Calculated properties

formula & space group & system & method & remark & formation energy [eV atom⁻¹] & observed \\
\hline
RbCu(CO$_{3}$)$_{2}$ & R-3, no. 148 & - & DFT (r2SCAN) & - & -1.36 & - \\
chalcopyrite AgAlS2 & I-42d & - & WC & doubtful: it includes the strain energy of another functional's geometry & -0.77 & - \\
Zr$_{13}$Zn$_{2}$ & P-1, no. 2 & - & DFT (r2SCAN) & - & -0.04 & - \\
Pd$_{3}$Ag$_{13}$ & Amm2, no. 38 & - & DFT (r2SCAN) & - & -0.05 & - \\
CoSbAs & P2$_{1}$/c, no. 14 & - & DFT (r2SCAN) & - & -0.21 & - \\
AuAlS$_{2}$ & I-42d, no. 122 & - & WC & - & -0.62 & - \\
La$_{0.375}$Y$_{0.625}$VO$_{4}$ & I4$_{1}$/amd, no. 141 & random solid solution & DFT (r2SCAN) & - & -3.28 & - \\
MnFe$_{3}$Co$_{3}$ & R3m, no. 160 & - & MACE-MPA-0 (machine-learned potential) & - & 0.06 & - \\
Y$_{10}$FeNiTe$_{8}$ & P4/m, no. 83 & - & DFT-PBEsol & - & -1.11 & - \\
Cs2MgGeTe4 & C2/c & - & r2SCAN+rVV10 & - & -0.87 & - \\
CaInAlF$_{6}$ & P312, no. 149 & - & vdW-DF-C09 & - & -3.37 & - \\
lead bismuth oxybromide & I4mm, no. 107 & - & r2SCAN+rVV10 & - & -1.37 & - \\
TlAmTe$_{2}$ & R-3m, no. 166 & - & r2SCAN+rVV10 & - & -1.03 & - \\
Li$_{2}$Pb$_{3}$ThTe$_{6}$ & C2/m, no. 12 & - & r2SCAN+rVV10 & - & -0.87 & - \\
La$_{8}$Co$_{3}$Ir$_{2}$ & C2/m, no. 12 & - & DFT (r2SCAN) & - & -0.23 & - \\
MoIr$_{5}$ & Cmmm, no. 65 & - & DFT (r2SCAN) & - & -0.22 & - \\
Cs$_{6}$PtSb$_{2}$ & R-3m, no. 166 & - & r2SCAN+rVV10 & - & -0.46 & - \\
Ba$_{4}$Ti$_{3}$O$_{10}$ & C2/c, no. 15 & - & DFT (r2SCAN) & - & -3.27 & - \\
Ca$_{2}$Ag$_{3}$Ge & Fmmm, no. 69 & - & DFT (r2SCAN) & - & -0.34 & - \\
Fr$_{4}$ZnAsP & R3m, no. 160 & - & optB86b-vdW & - & -0.40 & - \\
CaSr$_{2}$RhO$_{5}$ & Immm, no. 71 & - & OFR2 & doubtful: it includes the strain energy of another functional's geometry & -2.19 & - \\
ScTiCuAl$_{4}$Si & Pmm2, no. 25 & - & DFT-PBEsol & - & -0.45 & - \\
C$_{15}$H$_{9}$NO$_{4}$S & P-1, no. 2 & - & r2SCAN+rVV10 & - & -0.25 & - \\
PdTaNbTe6 & Cm & - & rVV10 & - & -0.30 & - \\
aluminum antimonide & - & - & PBEsol+D3(BJ) & doubtful: it includes the strain energy of another functional's geometry & -0.03 & formation enthalpy -50.2 kJ/mol (cubic, 298 K) \\
Na$_{3}$CrH$_{6}$ & R-3, no. 148 & - & PET-OMat-S (machine-learned potential) & - & -0.15 & - \\
LaYPSe & R3m, no. 160 & - & r2SCAN+rVV10 & - & -2.09 & - \\
Na$_{2}$AuSn$_{3}$ & P6$_{3}$/mmc, no. 194 & - & DFT (LDA) & doubtful: it includes the strain energy of another functional's geometry & -0.29 & - \\
CeSnO$_{4}$ & P4/mmm, no. 123 & 1 + 1 superlattice & DFT (r2SCAN) & - & -2.53 & - \\
Li$_{2}$PdRh$_{2}$O$_{6}$ & C2/m, no. 12 & - & DFT (r2SCAN) & - & -1.18 & - \\
AuCuGa$_{2}$O$_{4}$ & P-6m2, no. 187 & - & DFT-PBEsol & - & -1.30 & - \\
Ti$_{4}$ZrSiN$_{2}$ & P-6m2, no. 187 & - & hybrid DFT (HSE06) & - & -1.13 & - \\